Formula	Symmetry	Functional	Result
CaSn$_{4}$Te$_{5}$	R$\bar{3}$m	r2SCAN+rVV10	cell volume V (hexagonal axes, Z = 3) 960.6 Å³
GeSbO$_{3}$(AsO$_{4}$)	P$\bar{1}$	r2SCAN+rVV10	conventional cell volume (20 atoms) 282.0 Å³
Sr$_{2}$Ca$_{4}$N$_{3}$	C2/m	r2SCAN+rVV10	conventional cell volume 464.4 Å³; number of atoms in the cell 18
Ti$_{2}$W$_{2}$VN$_{5}$	I4mm	PBEsol	volume of the unit cell 189.4 Å³; number of atoms in the cell 20; volume per atom 9.471 Å³
CsCuAs	C2/m	HSE06	unit cell volume (Z = 4) 385.4 Å³; volume per atom 32.12 Å³
Ti$_{2}$CN	Cmmm	r2SCAN	unit cell volume 78.55 Å³; number of atoms in the cell 8
Sr$_{2}$H$_{3}$NO$_{6}$	P$\bar{6}$2m	PBEsol	volume of the unit cell 132.0 Å³; number of atoms in the cell 12
ZrTaPtZn	P4mm	PBE	cell volume V 70.53 Å³; number of formula units Z 1
Co4PdPt3	Cm	EAM (force field)	unit cell volume (16 atoms) 203.6 Å³
Mg$_{3}$Pd$_{2}$In	P4/mmm	MACE-MPA-0 (machine-learned potential)	cell volume V (Z = 1) 110.2 Å³
BeCd$_{4}$SeTe$_{4}$	Imm2	PET-OMat-S (machine-learned potential)	unit cell volume 638.8 Å³; number of formula units Z 2
Sr2AlBiO6	I4/m	SevenNet-0 (machine-learned potential)	unit-cell volume (20 atoms) 261.3 Å³; volume per atom 13.06 Å³